Calculated properties

RuAl(110) bonded to ZrO2(001) (tetragonal zirconia type) was studied in r2SCAN+rVV10 (remark: this method failed a lab check: a work of adhesion's change between two substrates), where its ideal work of separation (W_sep) equals 1.58 J/m², its adhesion work (no more than twice the surface energy of the metal) equals 1.58 J/m² and its equilibrium wetting angle θeq equals 115 deg.

HfRb2F6 [P-3m1] was studied in r2SCAN meta-GGA, where its principal component of the electric field gradient at the rubidium site equals -1.43 ×10²¹ V/m², its asymmetry parameter of the electric field gradient at Rb equals 0.00, its absolute value of the nuclear quadrupole coupling constant of rubidium equals 4.61 MHz, its maximum rubidium nuclear quadrupole resonance (NQR) frequency equals 2.31 MHz, its principal component of the electric field gradient at the hafnium site equals 10.7 ×10²¹ V/m² and its asymmetry parameter of the electric field gradient at Hf equals 0.00.